Simulation summary

Formula	Symmetry	System	Theory	Remark	Result	observed
LaGeTaO6	P312	-	DFT (PBE)	-	crystallographic density Dx 6.64 g/cm³; formation energy ΔEcp relative to the most competing phases 21 meV atom⁻¹; cohesive energy Ec 6.54 eV per atom	-
cubic Hg4TeS3	No. 215	-	PET-OMAD-S (machine-learned potential)	-	V/N 28 Å^3/atom	-
tetragonal ZnBe4O5	No. 119	-	DFT (r2SCAN)	-	V/N 8 Å^3/atom	-
rhombohedral GaGeSiP	No. 160	-	DFT (r2SCAN)	-	formation enthalpy -0.2 eV per atom	-
trigonal Sn2S2SeTe	No. 156	-	PBE+D3(BJ)	-	density of states within about 0.4 eV of the Fermi energy 0.252 states/eV per atom	-
tetragonal Pu2RuPd	No. 123	-	DFT (PBE)	-	V/N 21 Å^3/atom	-
rhombohedral Ag2PdBr6	No. 148	-	r2SCAN+rVV10	-	crystallographic density Dx 5.77 g/cm³; formation energy ΔEcp relative to the most competing phases -31 meV atom⁻¹; cohesive energy Ec 2.56 eV per atom	-
fluorite cadmium fluoride	-	-	DFT (PBEsol)	-	cell length a 5.376 Å; crystallographic density Dx 6.428 g/cm³; mean NN distance 2.328 Å	a = 5.4 Å (fluorite, 298 K), density 6.34 g/cm³ (single crystal)
cubic Hf3Ni3Sb4	No. 220	-	DFT (r2SCAN)	-	crystallographic density Dx 10.76 g/cm³; cohesive energy Ec 4.93 eV per atom	-
tetragonal CrSbO4 (chromium antimonate)	No. 109	-	r2SCAN+U	-	maximum altermagnetic splitting ΔE_max 0.40 eV; avg. altermagnetic splitting ΔE_avg 0.073 eV; energy of the lowest non-altermagnetic order relative to the lowest altermagnetic order 3.3 meV per magnetic atom	-
MgHgSe2	P3m1	-	DFT (PBEsol)	without LO-TO splitting	ω_max(Γ) 270 cm⁻¹	-
tetragonal Ti3NiSi8	No. 123	-	DFT (r2SCAN)	-	magnetization M 0.0 Bohr magnetons per atom	-
zinc-blende cadmium telluride	No. 216	uniaxially strained by +3% along [001], zero transverse strain	DFT (PBE)	-	direction-averaged hole mass mh (harmonic mean) 0.118 mₑ; strain energy Es 4.471 meV atom⁻¹; tension-positive uniaxial stress 1.335 GPa	unstrained CdTe (F-43m): hole mass 0.63 m_e
tetragonal Nb2Hf2C3	No. 139	-	DFT (r2SCAN)	-	minimum optical phonon frequency ω_min at the Γ point (imaginary modes negative) 154.7 cm⁻¹	-
tetragonal Hf2ZrC3	No. 139	-	rSCAN	-	formation enthalpy -1.1 eV per atom	-
tetragonal RbNaEuNbO5	No. 129	-	the free ion's multiplets	-	theoretical free-ion effective moment per f ion at room temperature 3.1 Bohr magnetons	-